Simulation summary

Within phonons at Γ and the response to a field (r2SCAN), AsCuPYZn (P3m1) (temperature: 900, bands: hse06, carriers: electrons, doping: 19) is found to have a static relative permittivity supplied to AMSET of 26.8 and an effective polar-mode energy Epo of 31 meV.
Al2Ca5O14Si3 (C2/c) was studied in DFT (r2SCAN), where its bulk modulus equals 172 GPa.